Simulation summary

Formula, Space group, Case, Functional, Result
Sr2CaGa2P4, P1, +1% uniaxial deformation along [100], r²SCAN, a 6.658 Å; lattice constant b 8.190 Å; cell length c 8.237 Å; density 3.648 g cm⁻³; mean NN distance 2.578 Å; min. Ga–1NN distance 2.365 Å
Sn2Ge5C, Cmm2, +1.6% isotropic strain within the (100) plane, HSE, density of states N(E) averaged over approximately EF ± 0.2 eV 0.085 states/eV per atom; total energy per atom referenced to zero strain 5.643 meV/atom; average in-plane stress (tensile positive) 2.481 GPa
Ta5Ru6Ga, Immm, -, r²SCAN, Vzz(Ga) -1.23 ×10²¹ V/m²; η of the EFG at Ga 0.79; magnitude of the Ga quadrupole coupling constant 5.07 MHz; highest NQR transition frequency for Ga 2.79 MHz
Ga(NO2)(NO3)4, C2, -, HSE, theoretical smallest valence-to-conduction band separation at the same k-point 3.72 eV
HgIn4P4S, R3m, "nitrogen replacing sulfur, in the growth regime where the defect forms most readily", r2SCAN+rVV10 with HSE06 band edges, defect formation energy of the +1 charge state for EF at the valence band edge 3.74 eV; defect formation energy of the 0 charge state for EF at the valence band edge 3.67 eV; defect formation energy of the -1 charge state for EF at the valence band edge 3.71 eV
V2Fe, C2/c, in the Mn2Fe lattice, r²SCAN, lowest zone-center optical phonon frequency (negative if imaginary) 98.88 cm-1
Hf2NbMn3, P4/mmm, -, LDA, density of states N(E) averaged over approximately EF ± 0.4 eV 1.014 states/eV per atom; electron spin polarization in an energy window around EF -26.76 %; largest local spin magnetic moment μ_spin 1.223 μB
LaYO2, R-3m, -, SevenNet-0+D3(BJ) (machine-learned potential), lowest zone-center optical phonon frequency (negative if imaginary) 41.70 cm-1
Sr3Al2Sn2, Immm, -, r²SCAN, L* value 73; a* (CIELAB colour) 0.00; yellowness (b*) -2; metric chroma C*ab 2
Rb3NbTeS3, Pnma, -, r2SCAN+rVV10, compression modulus 17 GPa
CsSnBi, P63mc, (11-20) surface plane, r²SCAN, specific surface energy 0.31 J/m^2
Ba6P3Br2Cl, P-3m1, -, r2SCAN+rVV10, Ba 5p PDOS per atom integrated over occupied states 6.0; band center ε_5p − E_VBM of occupied Ba states -12.74 eV; P 3p PDOS per atom integrated over occupied states 5.0; band center ε_3p − E_VBM of occupied P states -0.32 eV; Br 4p PDOS per atom integrated over occupied states 5.8; band center ε_4p − E_VBM of occupied Br states -4.11 eV
K3InSi2O7, P63/mmc, -, r2SCAN shifted to the HSE06 gap, n(E ⊥ c) at 589 nm 1.62; refractive index nc at 589 nm 1.63
Ba2YPd3Sb4, P-4m2, -, r2SCAN+rVV10, barium 5d density of states at the Fermi energy per eV per barium atom 0.17; yttrium 4d density of states at the Fermi energy per eV per yttrium atom 0.42; palladium 4d density of states at the Fermi energy per eV per palladium atom 0.33; antimony 5s density of states at the Fermi energy per eV per antimony atom 0.031; antimony 5p density of states at the Fermi energy per eV per antimony atom 0.37
La2MgIr4Sb3, P-4m2, Sb-121 Moessbauer spectrometry, r²SCAN, average Mössbauer isomer shift (IS) referenced to InSb 2.69 mm/s
WPt4, I4/m, -, r²SCAN, V/N 15.3 Å^3/atom